Computed values

Calculations on Ba3SiO [Pm-3m, No. 221] with rMS-RPBEl yield a unit cell volume (Z = 1) of 157.7 Å³ and a volume per atom of 31.54 Å³.
With DFT-PBEsol, we obtain for MgPb4TeS3Se [Cm, No. 8] a unit cell volume (20 atoms) of 523.5 Å³.